Task: estimate the a hydrogen-like model (on r2SCAN+rVV10's band mass) result for $\mathrm{H_{i}}$ in ordered InAs$_{0.5}$P$_{0.5}$ in P$\bar{4}$m2, No. 115 (remark: a hydrogen-like estimate).
Answer: donor ionisation energy E$_{C}$ − E$_{D}$ calculated with HSE06 0.00 eV and HSE06 depth of the defect's deepest level from the nearer band edge 0.00 eV

Q: What does the study of a defect in HSE06 (with r2SCAN+rVV10's lattice and size correction) give for $\mathrm{H_{i}}$ in magnesite (MgCO$_{3}$) in R$\bar{3}$c, No. 167?
A: The donor ionisation energy E$_{C}$ − E$_{D}$ calculated with HSE06 is 3.30 eV, the E$_{A}$ − E$_{VBM}$ of the defect (HSE06) is 3.96 eV, the HSE06 depth of the defect's deepest level from the nearer band edge is 3.30 eV and the formation energy of interstitial H⁺ at the valence band maximum (HSE06, relative to H$_{2}$ gas) is -1.44 eV.

Task: estimate the the study of a defect in HSE06 (with r2SCAN's lattice and size correction) result for $\mathrm{Y_{Sr}}$ in ordered Sr$_{0.5}$Ca$_{0.5}$UO$_{4}$ in R$\bar{3}$m, No. 166.
Answer: donor ionisation energy E$_{C}$ − E$_{D}$ calculated with HSE06 1.06 eV and HSE06 depth of the defect's deepest level from the nearer band edge 1.06 eV

Q: What does the study of a defect in HSE06 (with r2SCAN+rVV10's lattice and size correction) give for $\mathrm{Ge_{As}}$ in Nowotny–Juza LiMgAs?
A: The donor ionisation energy E$_{C}$ − E$_{D}$ calculated with HSE06 is 1.66 eV, the E$_{A}$ − E$_{VBM}$ of the defect (HSE06) is 0.58 eV and the HSE06 depth of the defect's deepest level from the nearer band edge is 0.58 eV.